Crystal  Space group  Case  Functional  Remark  Result
FNdS  P4/nmm  substitutional oxygen impurity at the fluorine site (OF)  hybrid DFT (HSE06)  further charges may be stable; 4f levels left out  (+1/−1) level relative to the valence band maximum 0.53 eV; (+1/−1) level's depth below the conduction band minimum 1.62 eV
glassy AlN  -  aluminum self-interstitial (Al_i), site-averaged  hybrid DFT (HSE06)  this method failed its lab check in oxides; a learned potential made the glass; the carrier often lies away from the defect  (+3/+1) level relative to the valence band maximum 2.06 eV; (+3/+1) level's depth below the conduction band minimum 1.46 eV
MgHgCd2S4  I-42m  La on Hg's site  hybrid DFT (HSE06)  -  (+1/0) level relative to the valence band maximum 2.19 eV; (+1/0) level's depth below the conduction band minimum 0.03 eV
Hf2ON2  P1  interstitial Hf  hybrid DFT (HSE06)  -  (+4/+3) level relative to the valence band maximum 1.82 eV; (+4/+3) level's depth below the conduction band minimum 1.35 eV; (+3/+2) level relative to the valence band maximum 2.18 eV; (+3/+2) level's depth below the conduction band minimum 0.99 eV; (+2/+1) level relative to the valence band maximum 2.74 eV; (+2/+1) level's depth below the conduction band minimum 0.42 eV
SZn  P3m1  sulfur antisite on the zinc site (SZn), 1b site (1/3, 2/3, 0.13)  DD-RSH-CAM  -  (−1/−2) level relative to the valence band maximum 2.74 eV; (−1/−2) level's depth below the conduction band minimum 1.36 eV
FrO8ScSe2  P-3  vacant oxygen site (VO), Wyckoff 2d, x = 1/3, y = 2/3, z = 0.13  DD-RSH-CAM  further charges may be stable  (+2/+1) level relative to the valence band maximum 2.24 eV; (+2/+1) level's depth below the conduction band minimum 6.91 eV; (+1/0) level relative to the valence band maximum 3.17 eV; (+1/0) level's depth below the conduction band minimum 5.97 eV
Cs2O2  Immm  substitutional chlorine impurity at the oxygen site (ClO)  r2SCAN+rVV10 with HSE06 band edges  -  (0/−1) level relative to the valence band maximum 1.30 eV; (0/−1) level's depth below the conduction band minimum 1.93 eV
AgScS2  P-3m1  Mn on Sc's site  r2SCAN with HSE06 band edges  -  (+1/0) level relative to the valence band maximum 0.47 eV; (+1/0) level's depth below the conduction band minimum 1.46 eV
zinc-blende GeSi  -  substitutional cobalt impurity at the silicon site (CoSi)  r2SCAN with HSE06 band edges  -  (0/−1) level relative to the valence band maximum 0.49 eV; (0/−1) level's depth below the conduction band minimum 0.61 eV
Ga2GeO5  Cmcm  substitutional magnesium impurity at the gallium site (MgGa)  DD-RSH-CAM  further charges may be stable  (0/−1) level relative to the valence band maximum 2.13 eV; (0/−1) level's depth below the conduction band minimum 3.98 eV
β-N4Si3  -  substitutional bromine impurity at the nitrogen site (BrN), on the 2c lattice site with fractional coordinates 1/3, 2/3, 0.25  DD-RSH-CAM  further charges may be stable  (+2/+1) level relative to the valence band maximum 3.19 eV; (+2/+1) level's depth below the conduction band minimum 3.73 eV; (+1/0) level relative to the valence band maximum 3.83 eV; (+1/0) level's depth below the conduction band minimum 3.08 eV
Al3Ge2O14SbSr3  P321  vacant antimony site (VSb)  r2SCAN with HSE06 band edges  further charges may be stable  (+3/+2) level relative to the valence band maximum 0.22 eV; (+3/+2) level's depth below the conduction band minimum 5.25 eV; (+2/+1) level relative to the valence band maximum 1.22 eV; (+2/+1) level's depth below the conduction band minimum 4.25 eV; (+1/0) level relative to the valence band maximum 1.62 eV; (+1/0) level's depth below the conduction band minimum 3.85 eV
Sr2B5O9(OH)·H2O  P1  substitutional lithium impurity at the strontium site (LiSr), Wyck. 1a, frac. coords. 0.0 0.81 0.48  hybrid DFT (HSE06)  further charges may be stable  (0/−1) level relative to the valence band maximum 1.13 eV; (0/−1) level's depth below the conduction band minimum 5.82 eV
Se2Si  P21/c  substitutional phosphorus impurity at the silicon site (PSi), 4e site (0.34, 0.15, 0.72)  r2SCAN+rVV10 with HSE06 band edges  -  (+1/0) level relative to the valence band maximum 1.43 eV; (+1/0) level's depth below the conduction band minimum 1.66 eV; (0/−1) level relative to the valence band maximum 1.82 eV; (0/−1) level's depth below the conduction band minimum 1.26 eV
tungstenite (S2W)  P63/mmc  aluminum interstitial (Al_i)  r2SCAN+rVV10 with HSE06 band edges  further charges may be stable  (+3/+2) level relative to the valence band maximum 0.04 eV; (+3/+2) level's depth below the conduction band minimum 1.54 eV; (+2/+1) level relative to the valence band maximum 0.40 eV; (+2/+1) level's depth below the conduction band minimum 1.18 eV; (+1/0) level relative to the valence band maximum 1.50 eV; (+1/0) level's depth below the conduction band minimum 0.08 eV
MgAl2O4 spinel  Fd-3m  O vacancy  DD-RSH-CAM  further charges may be stable  (+2/+1) level relative to the valence band maximum 5.01 eV; (+2/+1) level's depth below the conduction band minimum 4.29 eV; (+1/0) level relative to the valence band maximum 5.66 eV; (+1/0) level's depth below the conduction band minimum 3.64 eV
BeCd3S4  P-43m  sulfur antisite on the cadmium site (SCd)  DD-RSH-CAM  further charges may be stable  (0/−2) level relative to the valence band maximum 2.34 eV; (0/−2) level's depth below the conduction band minimum 0.95 eV
orthorhombic Al2Mo3O12  -  molybdenum antisite on the aluminum site (MoAl)  hybrid DFT (HSE06)  -  (+3/+2) level relative to the valence band maximum 1.02 eV; (+3/+2) level's depth below the conduction band minimum 4.26 eV; (+2/+1) level relative to the valence band maximum 1.97 eV; (+2/+1) level's depth below the conduction band minimum 3.31 eV; (+1/0) level relative to the valence band maximum 2.91 eV; (+1/0) level's depth below the conduction band minimum 2.37 eV
BF3Mg3O3  P63/m  hydrogen interstitial (H_i)  r2SCAN with HSE06 band edges  -  (+1/−1) level relative to the valence band maximum 4.16 eV; (+1/−1) level's depth below the conduction band minimum 3.43 eV
Mg3O6Te  R-3  substitutional manganese impurity at the magnesium site (MnMg)  hybrid DFT (HSE06)  -  (+2/+1) level relative to the valence band maximum 0.95 eV; (+2/+1) level's depth below the conduction band minimum 4.15 eV; (+1/0) level relative to the valence band maximum 2.24 eV; (+1/0) level's depth below the conduction band minimum 2.86 eV
baddeleyite-type HfO2  -  substitutional zirconium impurity at the hafnium site (ZrHf)  hybrid DFT (HSE06)  -  (0/−1) level relative to the valence band maximum 5.49 eV; (0/−1) level's depth below the conduction band minimum 0.23 eV
As4SiSnZn2  I-4  substitutional lithium impurity at the zinc site (LiZn), 2c position, (x, y, z) = (0, 0.5, 0.25)  r2SCAN with HSE06 band edges  -  (0/−1) level relative to the valence band maximum 0.02 eV; (0/−1) level's depth below the conduction band minimum 1.34 eV
GeS2  I-42d  sulfur antisite on the germanium site (SGe)  hybrid DFT (HSE06)  -  (+2/+1) level relative to the valence band maximum 0.66 eV; (+2/+1) level's depth below the conduction band minimum 3.04 eV; (+1/0) level relative to the valence band maximum 1.18 eV; (+1/0) level's depth below the conduction band minimum 2.52 eV; (0/−1) level relative to the valence band maximum 2.25 eV; (0/−1) level's depth below the conduction band minimum 1.45 eV
delafossite LaCuO2  R-3m  Zr on La's site  hybrid DFT (HSE06)  -  (+1/−1) level relative to the valence band maximum 3.31 eV; (+1/−1) level's depth below the conduction band minimum 0.56 eV